Simulation summary

Compound; Symmetry; Case; Method; Result
TiPb2S3Se3; P3m1; -; rVV10; lowest q = 0 optical phonon frequency ν_opt (minus sign if imaginary) -28.23 cm-1
PdSrH4; Immm; -; HSE06; lowest q = 0 optical phonon frequency ν_opt (minus sign if imaginary) 102.7 cm-1
TiSe2Br2; C2/m; -; r2SCAN+D3(BJ); lowest q = 0 optical phonon frequency ν_opt (minus sign if imaginary) 59.45 cm-1
ordered In0.5Ga0.5BiO4; P-1; -; r²SCAN; lowest q = 0 optical phonon frequency ν_opt (minus sign if imaginary) 82.04 cm-1
R-Nb2O5; C2/m; -; PET-OMat-S (machine-learned potential); lowest q = 0 optical phonon frequency ν_opt (minus sign if imaginary) 117.1 cm-1
La3Bi2S; Immm; -; r²SCAN; lowest q = 0 optical phonon frequency ν_opt (minus sign if imaginary) 53.87 cm-1
cubic NbCaO3; -; -; PBEsol; lowest q = 0 optical phonon frequency ν_opt (minus sign if imaginary) -93.59 cm-1
V2WO8; Cm; -; r²SCAN; "lowest q = 0 optical phonon frequency ν_opt (minus sign if imaginary) 29.57 cm-1; ⟨ε_∞⟩ 5.376; long-wavelength index of refraction (isotropic average) 2.319"
Sn2Mn3Se2; R-3m; -; SevenNet-l3i5 (machine-learned potential); lowest q = 0 optical phonon frequency ν_opt (minus sign if imaginary) 22.63 cm-1
Cs2CaI4; I4/mmm; +1.6% biaxial strain in the (001) plane, other dimensions held; r²SCAN; "lowest q = 0 optical phonon frequency ν_opt (minus sign if imaginary) 16.11 cm-1; ⟨ε_∞⟩ 2.874; long-wavelength index of refraction (isotropic average) 1.695; Δn (n_e − n_o) -0.008"
VAlO4; F-43m; -; BLYP+U; "lowest q = 0 optical phonon frequency ν_opt (minus sign if imaginary) 33.66 cm-1; ⟨ε_∞⟩ 2.562; long-wavelength index of refraction (isotropic average) 1.601; Δn (n_e − n_o) 0.000"
SnZrHf2Se8; C2/m; -; r2SCAN+rVV10; lowest q = 0 optical phonon frequency ν_opt (minus sign if imaginary) 35.61 cm-1
AgNa2Cl3; Immm; -; PBEsol+D3(BJ); lowest q = 0 optical phonon frequency ν_opt (minus sign if imaginary) 54.52 cm-1
tetragonal NbYO4; I4_1/a; -; r²SCAN; "lowest q = 0 optical phonon frequency ν_opt (minus sign if imaginary) 109.7 cm-1; ⟨ε_∞⟩ 4.421; long-wavelength index of refraction (isotropic average) 2.103; Δn (n_e − n_o) -0.065"
Cd2K2F4BrCl; I4mm; -; PBEsol; "lowest q = 0 optical phonon frequency ν_opt (minus sign if imaginary) 60.79 cm-1; ⟨ε_∞⟩ 2.623; long-wavelength index of refraction (isotropic average) 1.619; Δn (n_e − n_o) 0.082"
CdCa4SrSe6; C2/m; (010) in-plane biaxial strain of -3.6%; r²SCAN; "lowest q = 0 optical phonon frequency ν_opt (minus sign if imaginary) 48.05 cm-1; ⟨ε_∞⟩ 5.579; long-wavelength index of refraction (isotropic average) 2.362"
AlCuSe2; P4_2/m; -; PBEsol; lowest q = 0 optical phonon frequency ν_opt (minus sign if imaginary) 35.51 cm-1
Mg2PbH6; P4/mmm; -; PBEsol; "lowest q = 0 optical phonon frequency ν_opt (minus sign if imaginary) -143.4 cm-1; ⟨ε_∞⟩ 6.053; long-wavelength index of refraction (isotropic average) 2.460; Δn (n_e − n_o) -0.488"
WC-type MoN; -; sheared by +3.6% between the [11-20] and [0001] axes; HSE06; lowest q = 0 optical phonon frequency ν_opt (minus sign if imaginary) 466.8 cm-1
Si2S3O; C2; (010) in-plane biaxial strain of +3%; HSE06; lowest q = 0 optical phonon frequency ν_opt (minus sign if imaginary) 95.29 cm-1
CuGeAsS; R3m; -; PET-MAD-S 1.6 (machine-learned potential); "lowest q = 0 optical phonon frequency ν_opt (minus sign if imaginary) 63.48 cm-1; average κ_L at 300 K 9.977 W/m-K; 300 K lattice thermal conductivity (LTC) transverse to the c axis 10.86 W/m-K; κ_L,c(300 K) 8.205 W/m-K; isotropic average of the lattice thermal conductivity tensor at 300 K in the absence of isotopic disorder 10.11 W/m-K"
Ce2O2Te; P-3m1; -; MACE-MPA-0 (machine-learned potential); lowest q = 0 optical phonon frequency ν_opt (minus sign if imaginary) 96.87 cm-1
CuK4RbSb2; R-3m; -; PBEsol+D4+SOC; lowest q = 0 optical phonon frequency ν_opt (minus sign if imaginary) 39.00 cm-1
BaLiSH; P4/nmm; -; LDA; "lowest q = 0 optical phonon frequency ν_opt (minus sign if imaginary) 52.22 cm-1; ⟨ε_∞⟩ 5.163; long-wavelength index of refraction (isotropic average) 2.272; Δn (n_e − n_o) -0.036"